{"compound": "ML GaS on a Cr (110) electrode", "method": "r2SCAN+rVV10", "ideal work of separation (unrelaxed) [J/m2]": 1.531, "interfacial spacing [angstrom]": 2.119, "contact work function [eV]": 5.069, "E_vac(with sheet) − E_vac(without sheet) [eV]": -0.649}
{"compound": "Co2RhNi3Mg6", "space_group": "Immm", "system": "+1% biaxial strain in the (001) plane", "method": "r2SCAN", "density of states N(E) averaged over approximately EF ± 0.4 eV [states/eV per atom]": 0.647, "strain energy [meV/atom]": 1.894, "average in-plane normal stress (+ tensile, − compressive) [GPa]": 2.115}
{"compound": "Hg2SeTe", "space_group": "R3m", "system": "+3% biaxial strain in the (11-20) plane", "method": "PBEsol+D3(BJ)", "calculated energy band gap [eV]": 0.00}
{"compound": "Sr4Ca4Mn7FeO24", "space_group": "Cm", "method": "HSE06", "size of the largest magnetic moment inside any iron atomic sphere [μ_B]": 3.45, "size of the largest magnetic moment inside any manganese atomic sphere [μ_B]": 2.66}
{"compound": "Si/Sn0.125Si0.875 interface (substrate: Ge(001))", "method": "HSE06 with spin–orbit coupling", "CBO (second layer relative to the first layer) [eV]": 0.286, "VBO (first layer relative to the second layer) [eV]": -0.121, "calculated bandgap of the first layer [eV]": 0.469}
{"compound": "Ta2ZrC3", "space_group": "P4/nmm", "method": "WC", "density of states N(E) averaged over approximately EF ± 0.4 eV [states/eV per atom]": 0.289}
{"compound": "Sc5Hg4B8", "space_group": "P-3m1", "method": "r2SCAN", "net magnetic moment μ [Bohr magnetons per atom]": 0.00}
{"compound": "Ca8Rh3Pt2", "space_group": "Cmmm", "method": "r2SCAN", "N(EF) including spin-orbit coupling [per eV per atom]": 0.61, "E_coh (SOC) [eV atom⁻¹]": 3.77}